First-principles data

compound	method	fraction of electron scattering due to polar phonons in the pure crystal at 600 K [%]	ratio of the maximum n-type power factor along the best axis to the worst-axis power factor at the same carrier concentration (AMSET, 600 K)	maximum n-type power factor along the best axis at 600 K (AMSET) [μW/(cm K²)]	n-type electrical conductivity from AMSET at a carrier density of 10¹⁹ cm⁻³ and T = 600 K [S/cm]	electron mobility at n = 10¹⁹ cm⁻³ and 600 K (AMSET) [cm² V⁻¹ s⁻¹]
wurtzstannite ZnCu2GeS4	AMSET without the carriers' screening of phonons (r²SCAN's bands fitted to HSE06's, with spin-orbit coupling)	92	1.7	7.4	130	81